First-principles data

According to r2SCAN, averaged at 300 K, over all directions, Mg5CdO6 in C2/m, monoclinic has an avg. m_h* of 1.30 m_0.